First-principles data

We ran DFT-r2SCAN on AgInPdSr in R3m, #160 and found that its 5p orbital population per In atom (occupied states) is 2.6 and its occupied In 5p band centre relative to EF is -2.28 eV.
We ran r2SCAN+rVV10 on Cl₂Fr₂I₂Pb in I4/mmm, #139 and found that its 6s orbital population per Pb atom (occupied states) is 2.0, its occupied Pb 6s band center relative to the valence band maximum is -6.66 eV, its 6p orbital population per Pb atom (occupied states) is 1.4, its 5p orbital population per I atom (occupied states) is 5.6, its occupied I 5p band center relative to the valence band maximum is -1.03 eV and its 3p orbital population per Cl atom (occupied states) is 5.6.
We ran DFT-r2SCAN on N₄ScTiZr₂ in P2/m, #10 and found that its 3d orbital population per Sc atom (occupied states) is 1.5, its occupied Sc 3d band centre relative to EF is -4.23 eV, its 4d orbital population per Zr atom (occupied states) is 2.4, its occupied Zr 4d band centre relative to EF is -4.45 eV, its 3d orbital population per Ti atom (occupied states) is 2.4 and its occupied Ti 3d band centre relative to EF is -3.56 eV.
When C12H17Cl3N2Pd in P-1 is calculated with r2SCAN+rVV10, the 2p orbital population per C atom (occupied states) is 2.9, the occupied C 2p band center relative to the valence band maximum is -4.98 eV, the 3p orbital population per Cl atom (occupied states) is 5.4 and the occupied Cl 3p band center relative to the valence band maximum is -1.91 eV.
When SrAg2AlSe4 in I222 is calculated with r2SCAN+rVV10, the 4d orbital population per Ag atom (occupied states) is 9.7, the occupied Ag 4d band centre relative to EF is -4.00 eV, the 3p orbital population per Al atom (occupied states) is 1.7, the 4p orbital population per Se atom (occupied states) is 4.9 and the occupied Se 4p band centre relative to EF is -2.57 eV.
When CGa₂LaRu₂ in P4/mmm, #123 is calculated with DFT-r2SCAN, the 4s orbital population per Ga atom (occupied states) is 1.1, the occupied Ga 4s band centre relative to EF is -7.31 eV, the 4p orbital population per Ga atom (occupied states) is 2.0, the occupied Ga 4p band centre relative to EF is -3.27 eV, the 2p orbital population per C atom (occupied states) is 3.0 and the occupied C 2p band centre relative to EF is -5.01 eV.
When DyHo₂O₆Rb₃ in C2/m, #12 is calculated with DFT-r2SCAN, the 4p orbital population per Rb atom (occupied states) is 5.9, the occupied Rb 4p band center relative to the valence band maximum is -10.00 eV, the 5d orbital population per Dy atom (occupied states) is 1.3, the occupied Dy 5d band center relative to the valence band maximum is -1.63 eV, the 5d orbital population per Ho atom (occupied states) is 1.3 and the occupied Ho 5d band center relative to the valence band maximum is -1.62 eV.
We ran DFT-r2SCAN on As₄Hf₃Ni₃Pd in Pm, #6 and found that its 4s orbital population per As atom (occupied states) is 1.5, its occupied As 4s band centre relative to EF is -12.31 eV, its 4p orbital population per As atom (occupied states) is 3.8 and its occupied As 4p band centre relative to EF is -4.48 eV.
When Al₄Fe₂Ni in I4/mmm, #139 is calculated with DFT-r2SCAN, the 3d orbital population per Fe atom (occupied states) is 7.0, the occupied Fe 3d band centre relative to EF is -1.78 eV, the 3d orbital population per Ni atom (occupied states) is 9.0, the occupied Ni 3d band centre relative to EF is -1.94 eV, the 3p orbital population per Al atom (occupied states) is 2.3 and the occupied Al 3p band centre relative to EF is -3.53 eV.
When Pd3PtCu2 in Cmmm is calculated with DFT-r2SCAN, the 4d orbital population per Pd atom (occupied states) is 9.3, the occupied Pd 4d band centre relative to EF is -2.73 eV, the 5d orbital population per Pt atom (occupied states) is 9.1, the occupied Pt 5d band centre relative to EF is -2.95 eV, the 3d orbital population per Cu atom (occupied states) is 9.8 and the occupied Cu 3d band centre relative to EF is -2.16 eV.
We ran r2SCAN+U on CoNiO₆Y₂ in R-3, #148 and found that its 2p orbital population per O atom (occupied states) is 5.0 and its occupied O 2p band center relative to the valence band maximum is -3.14 eV.
When Cl₄IRb in I4/mcm, #140 is calculated with r2SCAN+rVV10, the 4p orbital population per Rb atom (occupied states) is 6.0, the occupied Rb 4p band center relative to the valence band maximum is -8.66 eV, the 5p orbital population per I atom (occupied states) is 3.9, the 3p orbital population per Cl atom (occupied states) is 5.5 and the occupied Cl 3p band center relative to the valence band maximum is -1.59 eV.